{"compound": "MgZr3Mn2", "space_group": "P4/mmm", "method": "r²SCAN", "Mn quadrupolar coupling magnitude [MHz]": 16.9, "frequency of the uppermost Mn NQR line [MHz]": 5.08}
{"compound": "Sr2Pd3ZnSn4", "space_group": "P-4m2", "method": "r²SCAN", "Zn quadrupolar coupling magnitude [MHz]": 3.28, "frequency of the uppermost Zn NQR line [MHz]": 0.984}
{"compound": "La2Pd6SiB", "space_group": "R-3m", "method": "r²SCAN", "Pd quadrupolar coupling magnitude [MHz]": 164, "frequency of the uppermost Pd NQR line [MHz]": 45.7, "electric field gradient Vzz at Si [×10²¹ V/m²]": -3.13, "EFG asymmetry (Si)": 0.00, "electric field gradient Vzz at B [×10²¹ V/m²]": -0.04, "EFG asymmetry (B)": 0.00}
{"compound": "Li2Zr2Ni2GaAl", "space_group": "P-4m2", "method": "r²SCAN", "Ni quadrupolar coupling magnitude [MHz]": 2.06, "frequency of the uppermost Ni NQR line [MHz]": 1.18, "electric field gradient Vzz at Ga [×10²¹ V/m²]": 0.30, "EFG asymmetry (Ga)": 0.00, "Ga quadrupolar coupling magnitude [MHz]": 1.24, "frequency of the uppermost Ga NQR line [MHz]": 0.619}
{"compound": "CsNaIn2I8", "space_group": "P-3", "method": "r2SCAN+rVV10", "Na quadrupolar coupling magnitude [MHz]": 0.200, "frequency of the uppermost Na NQR line [MHz]": 0.100, "electric field gradient Vzz at In [×10²¹ V/m²]": -0.50, "EFG asymmetry (In)": 0.00, "In quadrupolar coupling magnitude [MHz]": 9.37, "frequency of the uppermost In NQR line [MHz]": 1.56}
{"compound": "RbScSiO4", "space_group": "P21/m", "method": "r²SCAN", "Sc quadrupolar coupling magnitude [MHz]": 19.1, "frequency of the uppermost Sc NQR line [MHz]": 3.96, "electric field gradient Vzz at Si [×10²¹ V/m²]": -2.40, "EFG asymmetry (Si)": 0.84}
{"compound": "MgPd14Al", "space_group": "P4/mmm", "method": "r²SCAN", "Al quadrupolar coupling magnitude [MHz]": 1.31, "frequency of the uppermost Al NQR line [MHz]": 0.393}
{"compound": "Sr2ScO3Cl", "space_group": "P4/nmm", "method": "r²SCAN", "Cl quadrupolar coupling magnitude [MHz]": 1.27, "frequency of the uppermost Cl NQR line [MHz]": 0.637}
{"compound": "C17H13FN2OS", "space_group": "P-1", "method": "r2SCAN+rVV10", "S quadrupolar coupling magnitude [MHz]": 33.2, "frequency of the uppermost S NQR line [MHz]": 18.2, "electric field gradient Vzz at F [×10²¹ V/m²]": 27.3, "EFG asymmetry (F)": 0.17}
{"compound": "EuNiGe", "space_group": "P21/c", "method": "r²SCAN", "Ni quadrupolar coupling magnitude [MHz]": 10.1, "frequency of the uppermost Ni NQR line [MHz]": 5.78, "electric field gradient Vzz at Ge [×10²¹ V/m²]": -9.67, "EFG asymmetry (Ge)": 0.96, "Ge quadrupolar coupling magnitude [MHz]": 45.8, "frequency of the uppermost Ge NQR line [MHz]": 7.03}
{"compound": "RbBa2Mn2F11", "space_group": "I4/mmm", "method": "r2SCAN+U", "Ba quadrupolar coupling magnitude [MHz]": 13.3, "frequency of the uppermost Ba NQR line [MHz]": 6.64, "electric field gradient Vzz at Mn [×10²¹ V/m²]": -9.10, "EFG asymmetry (Mn)": 0.00, "Mn quadrupolar coupling magnitude [MHz]": 72.6, "frequency of the uppermost Mn NQR line [MHz]": 21.8}
{"compound": "SrMgSn2", "space_group": "Pnma", "method": "r²SCAN", "Mg quadrupolar coupling magnitude [MHz]": 3.02, "frequency of the uppermost Mg NQR line [MHz]": 0.882}
{"compound": "BiGa2CrO6", "space_group": "C2/c", "method": "r2SCAN+U", "Ga quadrupolar coupling magnitude [MHz]": 27.1, "frequency of the uppermost Ga NQR line [MHz]": 13.8, "electric field gradient Vzz at Cr [×10²¹ V/m²]": -2.01, "EFG asymmetry (Cr)": 0.40, "Cr quadrupolar coupling magnitude [MHz]": 7.29, "frequency of the uppermost Cr NQR line [MHz]": 3.74}
{"compound": "BaCa2V2O8", "space_group": "R-3", "method": "r²SCAN", "Ca quadrupolar coupling magnitude [MHz]": 0.048, "frequency of the uppermost Ca NQR line [MHz]": 0.010, "electric field gradient Vzz at V [×10²¹ V/m²]": -0.54, "EFG asymmetry (V)": 0.00, "V quadrupolar coupling magnitude [MHz]": 0.673, "frequency of the uppermost V NQR line [MHz]": 0.144}
{"compound": "NbAuGaAl", "space_group": "Pmmm", "method": "r²SCAN", "Ga quadrupolar coupling magnitude [MHz]": 39.7, "frequency of the uppermost Ga NQR line [MHz]": 19.9, "electric field gradient Vzz at Al [×10²¹ V/m²]": 2.84, "EFG asymmetry (Al)": 0.27, "Al quadrupolar coupling magnitude [MHz]": 10.1, "frequency of the uppermost Al NQR line [MHz]": 2.97}
{"compound": "CsRuCl6", "space_group": "R-3m", "method": "r2SCAN+rVV10", "Ru quadrupolar coupling magnitude [MHz]": 9.48, "frequency of the uppermost Ru NQR line [MHz]": 2.84, "electric field gradient Vzz at Cl [×10²¹ V/m²]": 19.1, "EFG asymmetry (Cl)": 0.03, "Cl quadrupolar coupling magnitude [MHz]": 37.7, "frequency of the uppermost Cl NQR line [MHz]": 18.8}